| Formula | Symmetry | Method | Total magnetic moment per atom [μ_B/atom] |
|---|---|---|---|
| triclinic LaCrRuO6 | P-1, No. 2 | r²SCAN+U | 0.0 |
| tetragonal Y3Si6N11 | P4bm, No. 100 | r2SCAN | 0.0 |